DFT results

HISS predicts that cubic Mg4Pt4ZnIn3 in P-43m has a unit cell volume (Z = 1) of 246.3 Å³.